Calculated properties

r²SCAN run on YZnAl (Cmcm) finished: mass density = 5.14 g/cm3, decomposition energy (negative if stable) = 45 meV/atom, atomisation energy per atom = 3.53 eV per atom, DOS at the Fermi level = 0.61 per eV per atom
HSE run on NaCuTe (No. 216) finished: theoretical band-gap energy = 1.61 eV
r2SCAN+rVV10+SOC run on Cu2AgSn (P-6m2) finished: mean atomic volume = 17.4 Å³ per atom
DFT-LDA run on rock salt lead monoselenide (No. 225), (001)-plane biaxial strain: -1.6% finished: softest optical mode frequency at q = 0 (negative if unstable) = 38.12 cm-1
r2SCAN+rVV10 run on ZnNiF6 (No. 14) finished: theoretical band-gap energy = 1.81 eV
r²SCAN run on Na3Pd2Sb (Amm2) finished: mass density = 5.16 g/cm3, decomposition energy (negative if stable) = 127 meV/atom, atomisation energy per atom = 2.66 eV per atom, DOS at the Fermi level = 0.21 per eV per atom
PET-MAD-S 1.6 (machine-learned potential) run on LiPbF3 (Pm-3m), on the lattice of LiBaF3 finished: softest optical mode frequency at q = 0 (negative if unstable) = -113.3 cm-1
GGA-PBEsol run on ordered PbS0.5Se0.5 (No. 156) finished: mean atomic volume = 33.3 Å³ per atom
PET-OMAD-S (machine-learned potential) run on Cd3Se2Te (No. 164) finished: Voigt–Reuss–Hill shear modulus = 24.47 GPa, aggregate Young's modulus Y (VRH) = 64.87 GPa, second-order elastic constant C11 = 92.21 GPa, second-order elastic constant C12 = 42.23 GPa, second-order elastic constant C13 = 50.47 GPa, second-order elastic constant C33 = 86.53 GPa
r²SCAN run on LaBN (No. 63) finished: mean atomic volume = 14.3 Å³ per atom
r2SCAN+rVV10 run on Ba2AsCl (No. 141) finished: theoretical band-gap energy = 0.72 eV
PBE+D3(BJ) run on AgSnTeSe (No. 160) finished: average electron speed at the Fermi level = 7.972 10⁵ m/s
r²SCAN run on barium aluminum niobate (Ba2AlNbO6) (No. 225) finished: mean atomic volume = 12.7 Å³ per atom
r2SCAN+U run on Sr5Mn5O13 (No. 83) finished: mass density = 5.38 g/cm3
GGA-PBE run on Cd3Mn2Te5 (Cm), Bi substituting for Te (site 3 of 5), 1 in 15 finished: lattice constant a = 8.012 angstrom, lattice parameter b = 4.628 angstrom, unit-cell parameter c = 18.82 angstrom, mean dopant-site bond length (CN = 4) = 2.796 angstrom, relative change in volume per atom = -0.283 %
r²SCAN run on TaNSe (P213) finished: mass density = 9.95 g/cm3, atomisation energy per atom = 6.04 eV per atom
GGA-PBEsol run on LaPd3Be2 (P6/mmm) finished: mass density = 8.66 g/cm3, DOS at the Fermi level = 0.38 per eV per atom
r²SCAN run on 2H-BaNiO3 (P63/mmc) finished: mass density = 6.14 g/cm3, atomisation energy per atom = 5.00 eV per atom
BEEF-vdW run on Zr2B2C (R-3m), compare: mixture finished: BEEF-vdW formation energy = -0.922 eV per atom, σ(ΔEf) over the BEEF-vdW ensemble = 0.122 eV per atom, uncertainty in the energy above the competing-phase mixture = 17 meV/atom, fraction of the ensemble in which it is lower in energy than the mixture of competing phases = 3 %
PET-OMAD-S (machine-learned potential) run on Au3Pb (No. 221) finished: softest optical mode frequency at q = 0 (negative if unstable) = 43.44 cm-1
r2SCAN+rVV10 run on AuPH2 (No. 152) finished: mass density = 6.33 g/cm3, atomisation energy per atom = 3.07 eV per atom
r2SCAN+rVV10 run on Tl2TeSe4 (No. 12) finished: formation energy per atom = -0.23 eV per atom
PW91 run on titanium nickel stannide (TiNiSn) (No. 216), in the unit cell of HfNiSn finished: softest optical mode frequency at q = 0 (negative if unstable) = 183.1 cm-1
r²SCAN run on LaPO4 (P6222) finished: net spin moment = 0.00 μB per atom